Compound	Symmetry	Functional	Result
CePt4B	P6/mmm	r²SCAN	closest Pt–B contact distance 2.20 Å; nearest-neighbour spacing d(Pt–Pt) 2.73 Å; closest Ce–Pt contact distance 3.13 Å
Pd$_3$(AsO$_4$)$_2$	P$\bar{1}$, No. 2	r²SCAN	closest As–O contact distance 1.67 Å; closest Pd–O contact distance 1.99 Å
CsK$_3$Sb$_2$O$_5$	Cm, No. 8	r²SCAN	closest Sb–O contact distance 1.91 Å; closest K–O contact distance 2.62 Å; closest Cs–O contact distance 3.02 Å
manganese palladium arsenide Mn$_2$Pd$_8$As	Immm, No. 71	r²SCAN	closest Pd–As contact distance 2.38 Å; closest Mn–Pd contact distance 2.69 Å; nearest-neighbour spacing d(Pd–Pd) 2.71 Å
Sr-Pb compound Sr$_5$Pb$_4$	Pnma, No. 62	r²SCAN	nearest-neighbour spacing d(Pb–Pb) 3.02 Å; closest Sr–Pb contact distance 3.35 Å
Cu$_2$NiTeO$_6$	I2$_1$2$_1$2$_1$, No. 24	r2SCAN+U	closest Cu–O contact distance 1.92 Å; closest Te–O contact distance 1.92 Å; closest Ni–O contact distance 2.01 Å
C12H13N3	P-1	r2SCAN+rVV10	closest C–H contact distance 1.08 Å; closest C–N contact distance 1.16 Å; nearest-neighbour spacing d(C–C) 1.37 Å
cubic NaTl2RuF6	Fm-3m, No. 225	r²SCAN	closest Ru–F contact distance 2.01 Å; closest Na–F contact distance 2.25 Å; closest Tl–F contact distance 3.01 Å
Pt-Ga-Sn compound Pt$_7$Ga$_2$Sn	I4/mmm, No. 139	r²SCAN	closest Pt–Ga contact distance 2.51 Å; nearest-neighbour spacing d(Pt–Pt) 2.83 Å; closest Pt–Sn contact distance 2.83 Å
Sc-Rh-Pt compound Sc$_4$RhPt$_2$	R$\bar{3}$m, No. 166	r²SCAN	closest Sc–Pt contact distance 2.78 Å; closest Sc–Rh contact distance 2.81 Å
cesium sodium copper sulfide CsNa$_2$CuS$_2$	I4/mmm, No. 139	r2SCAN+rVV10	closest Cu–S contact distance 2.10 Å; closest Na–S contact distance 2.77 Å; closest Cs–Cu contact distance 3.47 Å
Fe-Ni compound FeNi	Pmmn, No. 59	r²SCAN	closest Fe–Ni contact distance 2.44 Å